First-principles data

According to r2SCAN+rVV10, Zn4Se3S (space group R3m) has a lattice thermal conductivity along a at 300 K by the Boltzmann equation in r2SCAN of 16.67 W/(m K), a lattice thermal conductivity along b at 300 K by the Boltzmann equation in r2SCAN of 16.67 W/(m K), a lattice thermal conductivity along c at 300 K by the Boltzmann equation in r2SCAN of 14.90 W/(m K), a free path beyond which half of the heat is carried at 300 K by the Boltzmann equation in r2SCAN of 237.8 nm, a mean lattice thermal conductivity with one isotope of each element at 300 K by the Boltzmann equation in r2SCAN of 16.75 W/(m K) and a share of the heat-carrying phonons' scattering that is by four-phonon collisions at 300 K by the Boltzmann equation in r2SCAN of 17.0 %.